formula, space group, theory, result
Au8Al, C2/m, TM, volume of the conventional unit cell 303.1 Å³; number of atoms in the cell 18; volume per atom 16.84 Å³
C15 LuRh2, -, LDA, volume of the conventional unit cell (Z = 8) 389.5 Å³; volume per atom 16.23 Å³
SrZnBiF, P4/nmm, N12, volume of the conventional unit cell 179.5 Å³; number of atoms in the cell 8; volume per atom 22.43 Å³
indium aluminum oxide In3AlO6, R3, HSE, volume of the conventional unit cell (hexagonal axes) 344.1 Å³; number of formula units Z 3
Ti2RuO7, P21/c, r2SCAN+rVV10, volume of the conventional unit cell (Z = 4) 426.0 Å³
tantalum germanide Ta2Ge, Pnma, r²SCAN, volume of the conventional unit cell (Z = 4) 202.3 Å³; volume per atom 16.86 Å³
KGaF3, P-1, GGA-PBEsol, volume of the conventional unit cell 175.0 Å³; number of atoms in the cell 10; volume per atom 17.50 Å³
intermetallic Pt3Ni2Al, Cmmm, GGA-PBEsol, volume of the conventional unit cell 317.2 Å³; number of atoms in the cell 24
C9H10BrNO4S, P-1, r2SCAN+rVV10, volume of the conventional unit cell 542.9 Å³; number of atoms in the cell 52
ScBS3, R-3, r²SCAN, "volume of the conventional unit cell (hexagonal axes, 30 atoms) 610.8 Å³"
copper molybdenum sulfide CuMoS2, P-3, r2SCAN+rVV10, volume of the conventional unit cell 773.3 Å³; number of atoms in the cell 48
La3CuGeSe7, P6_3, r2SCAN+rVV10, volume of the conventional unit cell (Z = 2) 612.2 Å³
Ti6IrAu, Pm-3, GGA-PBEsol, volume of the conventional unit cell (8 atoms) 124.5 Å³
lithium beryllium arsenide LiBeAs, P4/nmm, PET-OMat-S (machine-learned potential), volume of the conventional unit cell (Z = 2) 86.82 Å³; volume per atom 14.47 Å³
Zn3Hg5Se4Te4, Cm, r²SCAN, volume of the conventional unit cell 953.7 Å³; number of formula units Z 2
Ag2TaNbO6, P4/m, GGA-PBE, volume of the conventional unit cell 124.7 Å³; number of atoms in the cell 10; volume per atom 12.47 Å³
copper cadmium aluminum selenide CuCd2AlSe4, I-4, B3PW91, volume of the conventional unit cell 406.3 Å³; number of atoms in the cell 16
silver gallium telluride, P2_1/c, HSE, volume of the conventional unit cell (16 atoms) 488.1 Å³
copper silicide Cu7Si, Fm-3m, HSE12s, volume of the conventional unit cell (32 atoms) 385.4 Å³; volume per atom 12.04 Å³
gold germanide Au3Ge, Pmmn, PET-OMat-S (machine-learned potential), volume of the conventional unit cell (Z = 2) 145.1 Å³; volume per atom 18.14 Å³
niobium molybdenum silicide Nb5MoSi2, P-4m2, GGA-PBEsol, volume of the conventional unit cell (Z = 1) 126.7 Å³
C10H4Br4N2, Cc, rVV10, volume of the conventional unit cell 1192 Å³; number of atoms in the cell 80
L10 NiFe, -, EAM (force field), volume of the conventional unit cell 20.64 Å³; number of atoms in the cell 2
intermetallic Y2ZnSn, P2_1/m, GGA-PBEsol, volume of the conventional unit cell (8 atoms) 198.8 Å³
PaPu2Zn6, R-3m, r²SCAN, "volume of the conventional unit cell (hexagonal axes, 27 atoms) 500.9 Å³; volume per atom 18.55 Å³"
scandium nickel arsenide ScNiAs, Pnma, r2SCAN+rVV10, volume of the conventional unit cell (Z = 4) 180.1 Å³; volume per atom 15.01 Å³
IrTe6Br3, R-3c, r2SCAN+D4, "volume of the conventional unit cell (hexagonal axes, Z = 6) 1883 Å³"
PAt3, R-3, HSE06+D3(BJ), "volume of the conventional unit cell (hexagonal axes, Z = 6) 883.5 Å³"
monoclinic trisodium hexafluoroaluminate, -, BEEF-vdW, volume of the conventional unit cell (Z = 2) 249.2 Å³
NbWC2, P63/mmc, r²SCAN, volume of the conventional unit cell 86.00 Å³; number of atoms in the cell 8
intermetallic RhCo, R-3m, GGA-PBE, volume of the conventional unit cell (hexagonal axes) 77.14 Å³; number of atoms in the cell 6; volume per atom 12.86 Å³
Ga2Ge2O7, C2/m, r2SCANh, volume of the conventional unit cell (Z = 2) 244.9 Å³